First-principles data

| Crystal | Space group | Theory | States at the Fermi level [per eV per atom] |
|---|---|---|---|
| HfNb3 | Cmcm | r2SCAN | 1.20 |
| BaGa4Rh | Pmma, orthorhombic | r2SCAN | 0.35 |